Calculated properties

r2SCAN predicts that hexagonal Ba1 N7 Si4 Yb1 (space group P63mc, #186) has a valence band edge splitting ΔEv between spin channels of 0.03 eV and an energy separation between the spin-up and spin-down conduction band minima of 3.12 eV. r2SCAN+U predicts that monoclinic Ag3 F6 I2 Pu1 (space group C2/m, #12) has a valence band edge splitting ΔEv between spin channels of 0.02 eV and an energy separation between the spin-up and spin-down conduction band minima of 0.45 eV.